DFT results

When F2O2RbTa [#123] is calculated with r²SCAN+rVV10, the magnetic moment is 0.00 μ_B/atom.
When La3Sb3Sc [#139] is calculated with r²SCAN+rVV10, the formation energy per atom is -1.30 eV atom⁻¹.
We ran r²SCAN+rVV10 on chalcopyrite BCuSe2 and found that its conduction-band effective mass is 0.44 m₀.
When NaAgThS3 [C2/m] is calculated with r²SCAN+rVV10, the volume per atom is 22.9 Å^3/atom.